DFT results

We ran r2SCAN+rVV10 on Pt2B(10-10) on Mg(0001) and found that its work of interfacial separation is 2.98 J/m2, its minimum atom–atom distance between film and substrate is 2.53 angstrom and its work function difference (Pt2B minus Mg) is 1.45 eV. When BaGaSbO5 (space group C2/c) is calculated with r2SCAN meta-GGA, the barium 5p occupation number per atom is 5.9, the centroid of the occupied Ba 5p PDOS (E_VBM = 0) is -9.65 eV, the gallium 4s occupation number per atom is 0.5, the centroid of the occupied Ga 4s PDOS (E_VBM = 0) is -5.47 eV, the gallium 4p occupation number per atom is 0.8 and the centroid of the occupied Ga 4p PDOS (E_VBM = 0) is -3.12 eV. We ran r2SCAN meta-GGA on tetragonal dimolybdenum nitride and found that its modulus of elasticity in shear is 92.4 GPa, its Young's modulus of elasticity is 253 GPa, its Poisson's coefficient ν is 0.37, its calculated density is 9.54 g/cm3, its bulk modulus of elasticity is 320 GPa and its AU is 2.2. As measured, Mo2N (I41/amd) has a density of 9.3 g/cm³ (β, tetragonal). As measured, Mo2N (fcc, Fm-3m) has a Young's modulus of 401 GPa (film, nanoindentation). As measured, Mo2N (phase not stated) has a bulk modulus of 301 GPa. When Mg2AuAlSe4 (space group I-42m) is calculated with r2SCAN+rVV10, the minimum Al–Se interatomic distance is 2.39 angstrom, the minimum Mg–Se interatomic distance is 2.56 angstrom and the minimum Au–Se interatomic distance is 2.63 angstrom. When electrons in GaAlP2 (space group R3m) is calculated with HSE06 + spin-orbit coupling, the thermoelectric power (TEP) at 300 K with doping of 1e+18 per cubic centimetre is -499 μV/K, the thermoelectric power (TEP) at 300 K with doping of 1e+19 per cubic centimetre is -302 μV/K, the thermoelectric power (TEP) at 300 K with doping of 1e+20 per cubic centimetre is -121 μV/K and the thermoelectric power (TEP) at 300 K with doping of 1e+21 per cubic centimetre is -38 μV/K. When n-type carriers in wurtzite magnesium telluride is calculated with HSE06 + spin-orbit coupling, the peak thermoelectric power factor per relaxation time at 300 K for a thermopower magnitude of 100 μV/K or more is 1.7 ×10¹⁰ W/(m K² s). We ran r2SCAN meta-GGA on hexagonal Laves phase FeBe2 and found that its mean Fe Bader volume is 13.4 Å³ and its mean Be Bader volume is 2.8 Å³. When BeRuSi (space group I4mm) is calculated with SevenNet-l3i5+D3(BJ) (machine-learned potential), the ΔEf is -0.61 eV per atom. We ran r2SCAN shifted to the HSE06 gap on GaAsO4 (gallium(III) arsenate) (space group C222_1) and found that its long-wavelength index of refraction is 1.64, its high-frequency dielectric constant ε∞ is 2.70, its RI at 589 nm is 1.66, its birefringence Δn at long wavelengths is 0.032, its birefringence Δn at 589 nm is 0.033 and its νd is 51. We ran r2SCAN+rVV10 on FrBiO2 (space group C2/c) and found that its CBM effective mass is 0.87 m₀. We ran r2SCAN meta-GGA on Ca2Nb2O7 (calcium pyroniobate) (space group C2/m) and found that its electron polaron coupling constant α is 6.03 and its mean energy of the longitudinal polar phonons is 70 meV. We ran r2SCAN+U on Ba2CuSi2O7 (space group C2/c) and found that its convex hull distance ΔE_hull is 24 meV per atom and its calculated density is 4.66 g/cm3. We ran HSE06 hybrid DFT on Ca3SF3 (space group R-3) and found that its computed minimum direct band gap is 2.18 eV and its computed SOC-corrected band gap is 1.85 eV. We ran r2SCAN meta-GGA on LaPdGa2Al (space group I-4m2) and found that its Pd quadrupolar coupling constant CQ (absolute value) is 38.9 MHz, its maximum palladium nuclear quadrupole resonance (NQR) frequency is 11.7 MHz, its gallium electric field gradient (Vzz) is 2.07 ×10²¹ V/m², its EFG asymmetry parameter η at the Ga site is 0.19, its Ga quadrupolar coupling constant CQ (absolute value) is 8.54 MHz and its maximum gallium nuclear quadrupole resonance (NQR) frequency is 4.30 MHz. When Cs3Pb2I2Cl5 (space group I4/mmm) is calculated with r2SCAN+rVV10, the n-type DOS effective mass is 0.84 m₀, the Nc at 300 K is 1.9e+19 cm^-3, the gap to the next-higher conduction band is 0.00 eV, the effective hole mass is 0.48 m₀, the hole DOS mass mdh is 0.92 m₀ and the effective valence band density of states (300 K) is 2.2e+19 cm^-3. We ran r2SCAN meta-GGA on Ti4Nb2In2C (space group I4/mmm) and found that its average interband contribution to Im(ε) in the 800–2500 nm range is 31. We ran r2SCAN+rVV10 on 2L-LuCl(OH)2 (remark: this method failed a lab check: normal stiffness) and found that its normal interface stiffness (Knn) is 166.1 GPa/nm. When Si0.23Sb0.05Te0.1S0.62 glass is calculated with r2SCAN+rVV10 (remark: a learned potential made the glass), the mass density (ρ) is 2.61 g/cm3. We ran r2SCAN+U on LaNiO3 (space group I4/mcm) and found that its N_5d(EF) of La in states/(eV·La atom) is 0.005, its N_4f(EF) of La in states/(eV·La atom) is 0.004, its N_3d(EF) of Ni in states/(eV·Ni atom) is 0.16 and its N_2p(EF) of O in states/(eV·O atom) is 0.13. When PrPtGa (space group Pnma) is calculated with r2SCAN meta-GGA, the ρλ along the worst axis is 27.4 ×10⁻¹⁶ Ω m². We ran r2SCAN+rVV10 on Tl2BeSnS4 (space group I-4) and found that its effective mass of holes in the a–b plane is 0.54 m₀ and its effective hole mass along the crystallographic c axis is 0.65 m₀. We ran r2SCAN+SOC on ZrTa2Ru3 (space group P4/mmm) and found that its ΔEf is -0.49 eV per atom. We ran r2SCAN meta-GGA on SrCuMg(PO4)2 (space group P-1) and found that its hole mass along the a-axis is 2.7 m₀. We ran r2SCAN meta-GGA on Y3ZnGe2 (space group Pnma) and found that its atomisation energy per atom is 4.42 eV per atom and its calculated density is 5.69 g/cm3. When cubic cesium cadmium trichloride (space group Pm-3m) (biaxially strained by +4.5% in the (001) plane, cell otherwise fixed) is calculated with PBEsol+D3, the E(ε) − E(0) is 26.18 meV per atom and the average in-plane normal stress (+ tensile, − compressive) is 3.223 GPa. When Hf2IrPtCu2Al2 (space group P4mm) is calculated with r2SCAN meta-GGA, the atomic volume is 15.6 A^3/atom. When InGa5P3Bi3 (space group P3m1) is calculated with MACE-MPA-0 (machine-learned potential), the modulus of rigidity (Hill average) is 13.43 GPa, the Hill-averaged Young's modulus is 36.40 GPa, the C11 is 54.42 GPa, the C12 is 30.42 GPa, the C13 is 33.11 GPa and the C33 is 84.29 GPa. We ran r2SCAN meta-GGA on HfZr2NiPd3As4 (space group Pm) and found that its ρλ along the worst axis is 252 ×10⁻¹⁶ Ω m². We ran r2SCAN meta-GGA on Fe2Pd3Pt4 (space group C2/m) and found that its D(EF) with spin-orbit interaction is 0.73 per eV per atom. We ran r2SCAN meta-GGA on ZrCoNi2Al4 (space group P4/mmm) and found that its ΔEf is -0.48 eV per atom. We ran r2SCAN meta-GGA on Sc6Zn23Si (space group Fm-3m) and found that its modulus of elasticity in shear is 48.1 GPa, its Young's modulus of elasticity is 123 GPa, its Poisson's coefficient ν is 0.28, its calculated density is 6.42 g/cm3, its bulk modulus of elasticity is 94.4 GPa and its AU is 1.1. When BP(110) on SnO(001) is calculated with r2SCAN+rVV10, the work of interfacial separation is 0.76 J/m2, the minimum atom–atom distance between film and substrate is 2.30 angstrom and the interfacial dipole shift is 1.62 eV.